1. SnTaS₂ [P6₃/mmc], (10-10)-oriented surface, outermost layer Ta, subsurface Sn₂S₄: r2SCAN displacement of surface tantalum atoms away from the middle of the slab -0.03 Å
2. ZnSe [Fm-3m], (210) surface, ending in ZnSe over ZnSe: r2SCAN displacement of surface zinc atoms away from the middle of the slab -0.26 Å, displacement of surface selenium atoms away from the middle of the slab 0.20 Å
3. YPd₂Bi [Fm-3m], (100)-oriented surface, outermost layer half a plane of Pd, subsurface YBi: r2SCAN displacement of surface palladium atoms away from the middle of the slab -0.49 Å
4. cubic Laves phase UAl₂, (100)-oriented surface, outermost layer half a plane of U, subsurface 2 Al: r2SCAN displacement of surface uranium atoms away from the middle of the slab -0.17 Å
5. Cs₃HgCl₅ [Pnma], (001)-oriented surface, outermost layer Cl, subsurface Cs: r²SCAN+rVV10 displacement of surface chlorine atoms away from the middle of the slab -0.02 Å
6. SrMg2P2 [P-3m1], (0001) surface, ending in Mg over P: r2SCAN displacement of surface magnesium atoms away from the middle of the slab -0.14 Å
7. CaMg₄Au [Pmma], (101)-oriented surface, outermost layer half a plane of Mg, subsurface Ca: r2SCAN displacement of surface magnesium atoms away from the middle of the slab -0.04 Å
8. TlSe-type In₀.₅Ga₀.₅Se, (321)-oriented surface, outermost layer Se, subsurface InGa: r²SCAN+rVV10 displacement of surface selenium atoms away from the middle of the slab 0.00 Å
9. AgTaO(SeO₃)₂ [Cmcm], (110)-oriented surface, outermost layer O, subsurface half a plane of Ag, Se and 3 O: r²SCAN+rVV10 displacement of surface oxygen atoms away from the middle of the slab 0.33 Å
10. Nb5Pd4P4 [I4/m], (110) surface, ending in Pd over NbP: r2SCAN displacement of surface palladium atoms away from the middle of the slab -0.14 Å
11. Bi2Al4O9 [Pbam], (010) surface, ending in Bi (out of BiAl) over 2 O, Al (out of BiAl), O, O, Al2O, O, O, BiAl, 2 O, 2 O, BiAl and O: r2SCAN displacement of surface bismuth atoms away from the middle of the slab -0.12 Å
12. TaAgAu [P4/nmm], (100)-oriented surface, outermost layer TaAgAu, subsurface TaAgAu: r2SCAN displacement of surface tantalum atoms away from the middle of the slab -0.26 Å, displacement of surface silver atoms away from the middle of the slab -0.07 Å, displacement of surface gold atoms away from the middle of the slab 0.06 Å